Calculated properties

- CoP2 (P21/c): r2SCAN volume of the unit cell (Z = 10) 388.2 Å³
- monoclinic Hf1 O6 V2 (C2/m): r2SCAN+U conventional cell volume (18 atoms) 245.0 Å³, volume per atom 13.61 Å³
- tetragonal Cu3 Ga1 Mg4 (P4/mmm): r2SCAN+SOC unit cell volume (8 atoms) 127.6 Å³
- Ba3CrS5 (P63/mcm): r2SCAN+rVV10 unit cell volume (Z = 2) 439.7 Å³
- CeIrSi3 (I4mm): PBE volume of the unit cell (Z = 2) 176.4 Å³
- tetragonal Br2 Cu1 F2 Sb1 (P4mm): PBE+D3(BJ) volume of the unit cell (Z = 1) 118.3 Å³
- Nb2W2Mo (Fmm2): PET-OMAD-S (machine-learned potential) unit-cell volume 326.1 Å³, number of atoms in the cell 20, volume per atom 16.31 Å³
- monoclinic Co1 Si2 Ta2 (C2/m): r2SCAN unit cell volume (Z = 4) 278.6 Å³
- trigonal Al3 As3 In1 P1 (P3m1): HSE06 volume of the unit cell 188.6 Å³, number of formula units Z 1
- orthorhombic Al3 As2 Ga1 P2 (Pmm2): HSE06 cell volume V 172.5 Å³, number of atoms in the cell 8
- tetragonal Mo1 W2 (I4/mmm): r2SCAN unit cell volume 94.91 Å³, number of atoms in the cell 6, volume per atom 15.82 Å³
- trigonal Be2 Cd2 S1 Te3 (P3m1): SCAN unit cell volume 209.8 Å³, number of atoms in the cell 8
- tetragonal Ba2 Ga1 Pt1 Rh1 (P4/nmm): r2SCAN unit cell volume (10 atoms) 294.8 Å³
- tetragonal Ge1 La1 Ru1 (P4/nmm): r2SCAN cell volume V (Z = 2) 133.2 Å³, volume per atom 22.20 Å³
- rock-salt NaF: PBE+D3 unit cell volume (Z = 4) 99.59 Å³, volume per atom 12.45 Å³
- K2CeCoO4 (I-4): r2SCAN+U unit cell volume 277.4 Å³, number of atoms in the cell 16
- orthorhombic Al1 Ga3 N1 P3 (Pmm2): HSEsol unit cell volume (Z = 1) 137.4 Å³
- RuCo2Si6 (P-3m1): SevenNet-0 (machine-learned potential) unit cell volume (Z = 1) 122.5 Å³, volume per atom 13.61 Å³
- monoclinic Cs2 Na1 P7 (P2_1/c): r2SCAN+rVV10 unit cell volume (40 atoms) 1158 Å³, volume per atom 28.95 Å³
- monoclinic Co2 Zr5 (C2/c): r2SCAN volume of the unit cell 552.7 Å³, number of atoms in the cell 28
- WZ GaAs: PBE+D3(BJ) volume of the conventional unit cell (4 atoms) 92.65 Å³
- tetragonal Ta3 Ti5 (P4/mmm): HSE06 volume of the unit cell (8 atoms) 140.2 Å³
- orthorhombic Au1 Ru1 Zn1 Zr1 (Pmmm): SevenNet-l3i5 (machine-learned potential) unit cell volume (4 atoms) 67.66 Å³
- tetragonal Ir1 Mg2 Pt9 (P4/mmm): PET-OMat-S (machine-learned potential) volume of the unit cell 185.4 Å³, number of formula units Z 1
- tetragonal Ba2 O11 Ra3 Zr3 (P4/mmm): r2SCAN unit cell volume 320.9 Å³, number of atoms in the cell 19
- orthorhombic Cd1 Ga1 In1 O4 (Imma): r2SCAN+D4 volume of the conventional unit cell (Z = 4) 350.0 Å³
- orthorhombic Co12 Pt1 Rh3 (Imm2): revTPSS unit-cell volume (32 atoms) 367.0 Å³
- orthorhombic Ag2 Nb1 (Immm): vdW-DF2 unit cell volume 115.1 Å³, number of atoms in the cell 6
- C8H9N3O2Se2 (P-1): rVV10 unit cell volume 515.5 Å³, number of formula units Z 2
- trigonal Cd1 Ga1 Pt4 Y2 (P-3m1): PBEsol unit cell volume (8 atoms) 151.5 Å³
- tetragonal Ag3 Bi1 S4 (I-42m): r2SCAN+D4+SOC unit cell volume (Z = 2) 392.9 Å³
- trigonal Al2 F9 V1 (P-3m1): r2SCAN+U unit cell volume 150.7 Å³, number of atoms in the cell 12